r²SCAN run on AlCoCuHf (space group P-3m1, trigonal) finished: nearest-neighbour Cu–Al distance = 2.47 Å, nearest-neighbour Co–Al distance = 2.50 Å, nearest-neighbour Hf–Co distance = 2.61 Å
r²SCAN+rVV10 run on CsS2Sm (space group R-3m, rhombohedral) finished: nearest-neighbour Sm–S distance = 2.82 Å, nearest-neighbour Cs–S distance = 3.48 Å
r²SCAN run on AuPdRh2Sc4 (space group R-3m, rhombohedral) finished: nearest-neighbour Sc–Rh distance = 2.79 Å, nearest-neighbour Sc–Pd distance = 2.80 Å, nearest-neighbour Sc–Au distance = 2.85 Å
r²SCAN run on SmRu4Sn6 (space group I-42m) finished: nearest-neighbour Ru–Sn distance = 2.58 Å, nearest-neighbour Sm–Ru distance = 3.28 Å
r²SCAN run on B11Ta8 (space group Imm2, orthorhombic) finished: shortest B–B bond length = 1.77 Å, nearest-neighbour Ta–B distance = 2.36 Å
r²SCAN+rVV10 run on Cs3N3Os (space group P6_3/m, hexagonal) finished: nearest-neighbour Os–N distance = 1.76 Å, nearest-neighbour Cs–N distance = 3.15 Å
r²SCAN run on Ni5Sn2Y (space group Immm, orthorhombic) finished: shortest Ni–Ni bond length = 2.39 Å, nearest-neighbour Ni–Sn distance = 2.52 Å, nearest-neighbour Y–Ni distance = 2.99 Å
r²SCAN run on Au2Ga2MgSr (space group P-3m1, trigonal) finished: nearest-neighbour Au–Ga distance = 2.57 Å, nearest-neighbour Mg–Au distance = 2.93 Å, nearest-neighbour Sr–Ga distance = 3.42 Å
r²SCAN run on GeOSe (space group P-4, tetragonal) finished: nearest-neighbour Ge–O distance = 1.76 Å, nearest-neighbour Ge–Se distance = 2.34 Å
r²SCAN run on Au7Ca3Ge4 (space group C2/m, monoclinic) finished: nearest-neighbour Au–Ge distance = 2.57 Å, nearest-neighbour Ca–Ge distance = 3.10 Å, nearest-neighbour Ca–Au distance = 3.12 Å
r²SCAN run on Ca2Ga5Pd3 (space group Ibam, orthorhombic) finished: nearest-neighbour Pd–Ga distance = 2.50 Å, nearest-neighbour Ca–Ga distance = 3.12 Å
r²SCAN+rVV10 run on Nd2Rb3TbTe6 (space group C2/m, monoclinic) finished: nearest-neighbour Tb–Te distance = 3.12 Å, nearest-neighbour Nd–Te distance = 3.18 Å, nearest-neighbour Rb–Te distance = 3.61 Å